Simulation summary

Q: What does r2SCAN+rVV10 give for C16H20CuN4O6 (P-1)?
A: The energy above hull is 182 meV/atom, the cohesive energy is 4.81 eV/atom and the density is 1.70 g/cm³.

Task: estimate the r2SCAN result for AgF₅Fr (Immm).
Answer: energy above hull 1 meV/atom, density 5.44 g/cm³ and formation energy with spin-orbit coupling -1.679 eV/atom

Task: estimate the r2SCAN+rVV10 result for Br₆CuKTe (C2).
Answer: energy above hull 70 meV/atom, cohesive energy 2.53 eV/atom, density 3.99 g/cm³ and formation energy with spin-orbit coupling -0.700 eV/atom

Q: What does r2SCAN give for Ca₂O₁₂RaY₆ (P6̄)?
A: The energy above hull is 35 meV/atom, the cohesive energy is 6.66 eV/atom, the density is 5.56 g/cm³ and the formation energy with spin-orbit coupling is -3.593 eV/atom.

Task: estimate the r2SCAN result for CsHfKO₃ (Cmcm).
Answer: energy above hull 0.0 meV/atom, cohesive energy 5.46 eV/atom, density 5.53 g/cm³ and formation energy with spin-orbit coupling -2.723 eV/atom

Task: estimate the r2SCAN result for CuPSe₃ (P4₂/mnm).
Answer: energy above hull 8 meV/atom, cohesive energy 3.11 eV/atom and density 4.47 g/cm³

Q: What does r2SCAN+rVV10 give for ordered Hg₀.₄Cd₀.₆Se₀.₂S₀.₈ (I4̄m2)?
A: The energy above hull is 20 meV/atom, the cohesive energy is 2.60 eV/atom, the density is 6.06 g/cm³ and the formation energy with spin-orbit coupling is -0.555 eV/atom.

Task: estimate the r2SCAN+rVV10 result for C₈H₁₂N₂O₆ (P2₁/c).
Answer: energy above hull 162 meV/atom, cohesive energy 4.71 eV/atom and density 1.63 g/cm³